r²SCAN gives GdNi3IrB in Cmmm a total magnetic moment per formula unit of 6.88 Bohr magnetons.
r²SCAN gives NiMo2O7 in P21 a total magnetic moment per formula unit of 0.00 Bohr magnetons.
PBE+U gives CsPtNiF6 in Imma (remark: another spin order may be lower) a total magnetic moment per formula unit of 1.75 Bohr magnetons.
r²SCAN gives La2Co2SnC in Immm a total magnetic moment per formula unit of 0.00 Bohr magnetons.
r²SCAN predicts that RbPt4Ge3 in P4/mmm has a total magnetic moment per formula unit of 0.00 Bohr magnetons.
r²SCAN predicts that AuPH in R-3m has a total magnetic moment per formula unit of 0.00 Bohr magnetons.
r²SCAN predicts that GaNbO2 in P-1 has a total magnetic moment per formula unit of 0.00 Bohr magnetons.
r²SCAN gives Ir2GaGe2 in P-3m1 a total magnetic moment per formula unit of 0.00 Bohr magnetons.
r²SCAN predicts that Cs2SrGeO4 in P21/m has a total magnetic moment per formula unit of 0.00 Bohr magnetons.
r²SCAN predicts that MnTiN2 in Pnma has a total magnetic moment per formula unit of 0.00 Bohr magnetons.
GGA-PBE gives RbSn2IrS6 in C2/m a total magnetic moment per formula unit of 0.00 Bohr magnetons.
GGA-PBE gives ScTa4WPt2 in P-4m2 a total magnetic moment per formula unit of 0.00 Bohr magnetons.